Crystal, Symmetry, Case, Functional, Remark, Result, lab value
Pt(001) on LiCl(110) (rock salt structure), -, -, r2SCAN+rVV10, this method failed a lab check: a work of adhesion's change between two substrates, ideal work of separation 0.780 J m-2; work of adhesion (capped at twice the metal surface energy) 0.776 J m-2; contact angle (CA) 134 deg, -
Li₆Mn₅O₁₀, No. 8, -, r2SCAN+U, -, effective hole mass along the crystallographic c axis 5.6 m₀, -
AgIn₂NiBiSb, No. 5, under 4 GPa, r2SCAN, -, lowest optical phonon frequency at Γ (imaginary shown as negative) 28.41 1/cm, -
Sc₂TeSe₂, No. 71, Zr_Sc center, r2SCAN+rVV10 with HSE06 band edges, -, "zero-phonon line energy E_ZPL for capture of a hole by the defect with charge 0 1.09 eV; relaxation energy E_rel (hole capture, initial charge 0) 0.18 eV; average phonon energy ⟨ħω⟩ for hole trapping at a defect of charge 0 24 meV; lower bound to the Huang-Rhys S factor for hole capture at a centre in charge state 0 7.8; classical hole capture barrier (q = 0) 1.11 eV; peak emission energy E_em for hole capture at charge 0 (if radiative) 0.90 eV", -
(0 1 0)-oriented sodium tetrabromogallate surface, No. 62, "terminated by a half layer of Br, with NaGaBr₂ beneath, from the bulk band edges", HSE06, -, surface IP 8.12 eV, -
Ti3RuPd4, P4/mmm, -, r2SCAN, -, calculated band-gap energy 0.00 eV, -
CeSi, Cmcm, -, r2SCAN, -, density 5.76 g/cm³; energy above the lowest-energy combination of other phases -32 meV atom⁻¹; E_coh per atom 5.08 eV atom⁻¹; electronic density of states at the Fermi level N(E_F) 0.95 per eV per atom, CeSi (Pnma): density 5.67 g/cm³ (X-ray density)
"a-Ge-Se-Te-Sb (26.4 at.% Se, 21.6 at.% Te and 21 at.% Sb, balance Ge)", -, -, r2SCAN+D3, a learned potential made the glass, E_form -0.037 eV atom⁻¹, -